Calculated properties

Compound	Symmetry	Theory	Remark	Result
RaTe	Pm-3m	HSEsol	-	net magnetic moment 0.00 μB/formula unit
LaBi₃O₄S₂	Pc, monoclinic	DFT-r2SCAN	-	magnetic moment 0.00 μB/formula unit
Al₂TiS₄	Pnma, orthorhombic	r2SCAN+rVV10	-	total magnetic moment 0.00 μB/formula unit
FeGa	Pm3̄m, cubic	rSCAN	-	total spin moment 2.21 μB/formula unit
RuAl₃Co₂	P3m1, trigonal	DFT-PBEsol	another spin order may be lower	magnetic moment 3.05 μB per formula unit
AgBSe₂	I4̄2d, tetragonal	DFT-r2SCAN	-	net magnetic moment 0.00 μB/formula unit
Au₂ReCl₆	C2/m, monoclinic	r2SCAN+rVV10	-	M_tot 0.00 μB per formula unit
HfMnRh2	Fm-3m	DFT-PBEsol	-	net moment 4.71 μB/formula unit